[r2SCAN] Rb₃Cd₄F₁₂ (Im3̄m): bare Drude plasma energy = 1.84 eV, lowest volume plasmon energy Ep = 1.31 eV, energy width of the transparent range above the plasmon = 5.87 eV, solar energy absorption of an opaque layer = 79 %, visible transmittance T_vis at a film thickness of 10 nm = 99 %, mean interband ε″ (800–2500 nm) = 0.24
[PBEsol] Ir₃ZnGa₂ (P4/mmm), (110) facet, 8.5 Å thick film: vacuum work function = 5.15 eV